Computed values

With LDA, we obtain for CuAu-ordered Ga₂SbAs in P-4m2 a cell volume of 101.1 Å³ and a number of atoms in the cell of 4.
With rev-vdW-DF2, we obtain for the Y-Zn compound YZn₂ in Fd-3m a cell volume (24 atoms) of 451.3 Å³ and a volume per atom of 18.80 Å³.